Within r2SCAN, the Bi_Te defect (site 2 of 2) in WMo₂Se₂Te₄ [#187] (1/16 substitution) (remark: doubtful: the moment doesn't fit the electron count, so bands are partly filled on this k-mesh) is found to have a total spin moment m_s of the cell of 0.750 μB and a largest atomic spin magnetic moment of 0.128 μB. The neutral Hᵢ defect in H₂HgNCl [#51] (40-atom simulation cell) was studied in PBEsol+D3(BJ), where its total spin moment m_s of the cell equals 1 μB and its largest atomic spin magnetic moment equals 0.361 μB.